Calculated properties

Within r2SCAN+U, KNiAl2(PO4)3·2H2O (No. 15) is found to have a volume of the unit cell of 1091 Å³ and a number of atoms in the cell of 100.

rock-salt TaC (Fm-3m) was studied in PBEsol, where its volume of the unit cell (8 atoms) equals 87.72 Å³ and its volume per atom equals 10.97 Å³.

the Ru-Co-Cu-Au compound RuCo3Cu4Au (No. 44) was studied in PET-OMat-S (machine-learned potential), where its volume of the unit cell (18 atoms) equals 225.9 Å³ and its volume per atom equals 12.55 Å³.

Within HISS, the Y-Hf-Pt compound YHfPt6 (No. 123) is found to have a volume of the unit cell (Z = 1) of 131.1 Å³ and a volume per atom of 16.39 Å³.

Ca2PbBr6 (C2/m) was studied in r2SCAN+rVV10, where its volume of the unit cell equals 599.0 Å³ and its number of formula units Z equals 2.

Within SevenNet-l3i5+D3(BJ) (machine-learned potential), scandium indium aluminum oxide (ScInAl2O6) (No. 146) is found to have a volume of the unit cell (hexagonal axes, Z = 3) of 302.4 Å³ and a volume per atom of 10.08 Å³.

barium tantalum selenide (BaTa3Se6) (No. 193) was studied in r2SCAN+rVV10, where its volume of the unit cell equals 517.6 Å³ and its number of atoms in the cell equals 20.

Within r2SCAN, Ag3AsSe4 (No. 31) is found to have a volume of the unit cell (Z = 2) of 405.0 Å³ and a volume per atom of 25.31 Å³.

Within r2SCAN, wurtzite gallium arsenide (No. 186) is found to have a volume of the unit cell of 91.00 Å³ and a number of atoms in the cell of 4.

Within PBEsol, the Pt-Ni-Ga compound Pt2NiGa (No. 139) is found to have a volume of the unit cell of 108.3 Å³ and a number of atoms in the cell of 8.

Within PET-OMat-S (machine-learned potential), the Pr-Sn-Au compound Pr2SnAu2 (No. 127) is found to have a volume of the unit cell (Z = 2) of 263.3 Å³.

Within PBEsol, scandium vanadium oxide (ScVO3) (No. 148) is found to have a volume of the unit cell (hexagonal axes) of 319.3 Å³ and a number of atoms in the cell of 30.

Within r2SCAN, the Ta-Au-Al compound TaAuAl (No. 91) is found to have a volume of the unit cell (Z = 4) of 195.1 Å³ and a volume per atom of 16.26 Å³.

Within r2SCAN+rVV10, cesium rubidium aluminum antimonide (CsRb2AlSb2) (No. 72) is found to have a volume of the unit cell of 1005 Å³ and a number of formula units Z of 4.

Hf3ZrTe5Se3 (No. 8) was studied in PBE+D3(BJ), where its volume of the unit cell equals 655.2 Å³ and its number of formula units Z equals 2.

Within r2SCAN, strontium calcium zinc germanide (SrCaZnGe) (No. 216) is found to have a volume of the unit cell of 418.2 Å³ and a number of atoms in the cell of 16.

Y5CuPb3 (P63/mcm) was studied in r2SCAN, where its volume of the unit cell equals 487.4 Å³, its number of atoms in the cell equals 18 and its volume per atom equals 27.08 Å³.

barium calcium bismuth fluoride (BaCaBiF) (No. 129) was studied in PBEsol+D3, where its volume of the unit cell (8 atoms) equals 229.2 Å³.

the Cd-Bi compound Cd2Bi (No. 191) was studied in PBE, where its volume of the unit cell equals 80.96 Å³, its number of formula units Z equals 1 and its volume per atom equals 26.99 Å³.

barium lanthanum silver sulfide (Ba2LaAg5S6) (No. 12) was studied in r2SCAN, where its volume of the unit cell (28 atoms) equals 671.7 Å³ and its volume per atom equals 23.99 Å³.

Within r2SCAN, the Mg-Rh-Pt compound Mg3Rh2Pt (No. 123) is found to have a volume of the unit cell of 89.52 Å³ and a number of formula units Z of 1.

Within PBEsol, magnesium cadmium oxide (MgCd2O3) (No. 36) is found to have a volume of the unit cell of 334.6 Å³, a number of atoms in the cell of 24 and a volume per atom of 13.94 Å³.

Within r2SCAN, AgAlSi2As4 (No. 121) is found to have a volume of the unit cell of 356.6 Å³, a number of atoms in the cell of 16 and a volume per atom of 22.29 Å³.

TaNbB2 (Amm2) was studied in PBE, where its volume of the unit cell equals 91.28 Å³ and its number of formula units Z equals 2.

ordered In0.4Ga0.6As (No. 44) was studied in HSE06, where its volume of the unit cell equals 499.7 Å³, its number of atoms in the cell equals 20 and its volume per atom equals 24.99 Å³.

the Pt-Bi compound Pt3Bi (No. 221) was studied in PBE, where its volume of the unit cell equals 72.88 Å³ and its number of formula units Z equals 1.

Within r2SCAN, AgCuAl2Te4 (I-4) is found to have a volume of the unit cell of 464.2 Å³, a number of atoms in the cell of 16 and a volume per atom of 29.01 Å³.

Within PBEsol, Mn2GeIn (P4/mmm) is found to have a volume of the unit cell of 56.62 Å³ and a number of formula units Z of 1.

Within AM05, calcium yttrium oxide (CaY2O4) (No. 227) is found to have a volume of the unit cell of 880.0 Å³ and a number of atoms in the cell of 56.

Within HSE06+D3, NaC6O3N3H15Br (No. 159) is found to have a volume of the unit cell of 486.6 Å³, a number of atoms in the cell of 58 and a volume per atom of 8.390 Å³.

Within r2SCAN, La(H2PO2)3 (lanthanum hypophosphite) (No. 2) is found to have a volume of the unit cell of 390.1 Å³ and a number of formula units Z of 2.

Within PET-OMat-S+D3(BJ) (machine-learned potential), gallium aluminum arsenide (Ga2Al5As7) (No. 160) is found to have a volume of the unit cell (hexagonal axes) of 958.5 Å³ and a number of formula units Z of 3.